DFT results

hexagonal ZrP in P63/mmc by r²SCAN -> Re ε_r at 633 nm wavelength -2.7, imaginary permittivity ε″ at 633 nm 20
WMo₂Te₂Se₄ in P3m1, No. 156, Se monovacancy (V_{Se}), site 1a at 0 0 0.39 by r²SCAN+rVV10 with HSE06 band edges -> number of unpaired electrons in the 0 charge state 0.00, number of unpaired electrons in the -1 charge state 1
Rh(100) (Fm3̄m) on a ZnO(112̄0) (P6₃mc) substrate by r²SCAN+rVV10 (remark: this method failed a lab check: work of separation) -> interfacial work of separation 2.00 J/m2
BaCd₂AuZn in I4mm, No. 107 by r²SCAN -> theoretical density 8.229 g cm⁻³, mean distance to the closest neighbouring atom 2.859 Å, length of lattice vector a 4.582 Å, lattice constant c 12.01 Å, mean distance between the cadmium site and the 8 closest atoms 3.043 Å
Co₂Si(001) (Pnma) on a K₂S₃(010) (Cmc2₁) substrate, coincidence cell 3 by r²SCAN+rVV10 (remark: this method failed a lab check: work of separation) -> interfacial work of separation 2.29 J/m2
Ce2Ir2Pb in P4/mbm by r²SCAN -> ħω_p 2.80 eV, Fermi-surface rms average of v_F 2.80 ×10⁵ m/s, product of resistivity and mean free path 18.6 ×10⁻¹⁶ Ω m², smallest principal plasma frequency 2.62 eV, maximum plasma energy ħω_p 3.13 eV, ρλ product along the best axis 16.6 ×10⁻¹⁶ Ω m²
PdCu3N in Pm-3m, (110) surface, ending in half a plane of Cu over PdCuN by r²SCAN -> outward shift δz of outer Cu atoms with respect to mid-slab -0.20 Å
BaPb₂AtF₅ in P4/nmm, No. 129 by r²SCAN -> E above hull 0.0 meV per atom, theoretical density 7.60 g cm⁻³, formation energy with SOC -2.709 eV/atom